Simulation summary

When In2Al2PSb3 (R3m) is calculated with GAM, the unit-cell volume (hexagonal axes, 24 atoms) is 757.8 Å³.

When Cd1 Se2 Zn1 (#8) is calculated with Stillinger-Weber (force field), the unit-cell volume (16 atoms) is 401.6 Å³.

We ran r2SCAN+D3 on Cu3Au-type ScPt₃ and found that its unit-cell volume is 61.96 Å³ and its number of atoms in the cell is 4.

We ran r²SCAN on Li1 Sb3 Ti5 (#193) and found that its unit-cell volume (Z = 2) is 322.2 Å³ and its volume per atom is 17.90 Å³.

We ran TM on Au3 La1 O4 (#223) and found that its unit-cell volume (16 atoms) is 234.4 Å³.

We ran r2SCAN+rVV10 on Ba1 Cu3 Te3 (#176) and found that its unit-cell volume is 386.5 Å³ and its number of atoms in the cell is 14.

When As2 Cu1 In3 S2 (#115) is calculated with TM, the unit-cell volume is 195.0 Å³, the number of atoms in the cell is 8 and the volume per atom is 24.38 Å³.

When F2 O1 Ru1 (#65) is calculated with r²SCAN, the unit-cell volume (Z = 12) is 914.4 Å³.

When Hf4FeCu3 (Pmmm) is calculated with MACE-MPA-0 (machine-learned potential), the unit-cell volume is 132.1 Å³, the number of formula units Z is 1 and the volume per atom is 16.51 Å³.

When NH4GaF4 (I4/mcm) is calculated with r2SCAN+rVV10, the unit-cell volume is 345.6 Å³, the number of formula units Z is 4 and the volume per atom is 8.640 Å³.

We ran HSE12s on Na4SiCN4 (C2/m) and found that its unit-cell volume (Z = 2) is 287.3 Å³.

When Au5 Ca1 (#216) is calculated with GGA-PBEsol, the unit-cell volume (24 atoms) is 459.9 Å³.

When α-NiS (P63/mmc) is calculated with r²SCAN, the unit-cell volume (4 atoms) is 52.58 Å³ and the volume per atom is 13.14 Å³.

We ran r²SCAN on Nb1 O8 Rh1 Sr4 (#65) and found that its unit-cell volume (28 atoms) is 393.4 Å³ and its volume per atom is 14.05 Å³.

We ran revTPSS on L12 TmIn₃ and found that its unit-cell volume (4 atoms) is 92.40 Å³.

When K2 Se5 (#19) is calculated with GGA-PBE, the unit-cell volume is 923.5 Å³ and the number of formula units Z is 4.

When Ir3 O8 Ti1 (#71) is calculated with r²SCAN, the unit-cell volume (Z = 2) is 254.9 Å³ and the volume per atom is 10.62 Å³.

We ran r²SCAN on O2 Zr1 (#29) and found that its unit-cell volume is 136.7 Å³ and its number of formula units Z is 4.

When Al2 B1 In1 N4 (#156) is calculated with GGA-PBE, the unit-cell volume is 86.20 Å³ and the number of formula units Z is 1.

We ran GGA-PBE on Cd1 P2 (#98) and found that its unit-cell volume is 275.0 Å³, its number of formula units Z is 4 and its volume per atom is 22.92 Å³.

We ran r²SCAN on Cu2 Ti1 Zn1 (#225) and found that its unit-cell volume is 209.0 Å³ and its number of atoms in the cell is 16.

We ran r²SCAN on Ba1 Ga1 Sr2 (#63) and found that its unit-cell volume is 694.9 Å³, its number of formula units Z is 4 and its volume per atom is 43.43 Å³.

When EuNi2 (P63/mmc) is calculated with r²SCAN, the unit-cell volume is 190.2 Å³, the number of atoms in the cell is 12 and the volume per atom is 15.85 Å³.

We ran rigid-ion Morse (force field) on Sc2ZnGeO6 (R3) and found that its unit-cell volume (hexagonal axes) is 322.6 Å³ and its number of formula units Z is 3.